La3YO8 (space group Cm) by r2SCAN+D3(BJ) => unit cell volume (Z = 2) 353.0 Å³
HgCdTe2 (space group #156) by GGA-PBEsol => unit cell volume 137.4 Å³, number of formula units Z 1
OsCoRe2 (space group #63) by r²SCAN => unit cell volume 213.0 Å³, number of atoms in the cell 16
WN (space group #186) by PET-OMat-S (machine-learned potential) => unit cell volume (Z = 2) 47.79 Å³, volume per atom 11.95 Å³
Cu4PdAg7Ta4 (space group #107) by r²SCAN => unit cell volume (Z = 2) 502.5 Å³
alpha-quartz-type GaAsO4 (space group P3121) by AM05 => unit cell volume (Z = 3) 257.0 Å³
Nb4Rh (space group R-3m) by GGA-PBEsol => unit cell volume (hexagonal axes, Z = 3) 249.6 Å³
Al2AsP (space group #115) by GGA-PBE => unit cell volume 88.96 Å³, number of formula units Z 1
CoMgO3 (space group #2) by r2SCAN+U => unit cell volume 93.70 Å³, number of formula units Z 2
Cd2(C4H3O2N2)2(C2O4)·2H2O (space group #14) by r2SCAN+rVV10 => unit cell volume 701.3 Å³, number of atoms in the cell 72, volume per atom 9.740 Å³
CrSr3N4 (space group #61) by r²SCAN => unit cell volume 1091 Å³, number of atoms in the cell 64
ordered Al0.5In0.5N (space group #123) by vdW-DF3-opt2 => unit cell volume 43.40 Å³, number of atoms in the cell 4, volume per atom 10.85 Å³
VZrS4 (space group #10) by r2SCAN+D3(BJ) => unit cell volume (Z = 1) 120.0 Å³, volume per atom 20.01 Å³
Fr9Bi2Sb (space group Immm) by HSE => unit cell volume 1316 Å³, number of formula units Z 2
AuPtCa2 (space group #38) by r²SCAN => unit cell volume 191.1 Å³, number of atoms in the cell 8
Ta3Ge4Si2 (space group C222) by PET-OMat-S (machine-learned potential) => unit cell volume 285.6 Å³, number of formula units Z 2
NbSe2S (space group #11) by r2SCAN+rVV10 => unit cell volume 162.9 Å³, number of formula units Z 2, volume per atom 20.36 Å³
Ru2ScAs2 (space group #139) by GGA-PBEsol => unit cell volume 164.7 Å³, number of atoms in the cell 10
RhFeO3 (space group #148) by r2SCAN+U => unit cell volume (hexagonal axes, 30 atoms) 313.5 Å³
Pb3CaGe2O8 (space group #5) by HSE => unit cell volume 434.2 Å³, number of formula units Z 2, volume per atom 15.51 Å³
ordered PbS0.4Se0.2Te0.4 (space group #107) by MACE-MPA-0 (machine-learned potential) => unit cell volume 634.6 Å³, number of atoms in the cell 20
HF·H2O (space group #143) by r2SCAN+rVV10 => unit cell volume 114.9 Å³, number of atoms in the cell 15
Li2TaNbO6 (space group R3) by MACE-MPA-0 (machine-learned potential) => unit cell volume (hexagonal axes) 658.7 Å³, number of formula units Z 6
KAsF6 (space group R-3) by r2SCAN+rVV10 => unit cell volume (hexagonal axes, 24 atoms) 316.6 Å³